DFT results

Within r²SCANh, monoclinic Pb$_2$(SeO$_3$)(SeO$_4$) (P2$_1$/m) is found to have a formation enthalpy of -1.03 eV/atom.

Within LAK, cubic NaLi$_2$Sb (Fm$\bar{3}$m) is found to have a calculated band gap of 1.18 eV.